Simulation summary

Within r2SCAN meta-GGA, Mg2BN2Cl (space group Pbca) (at 600 K) is found to have a cubic forces at classical thermal displacements percent of harmonic of 21, a four phonon percent of heat carrying phonons scattering of 28 and a tunnelling percent of conductivity of 45.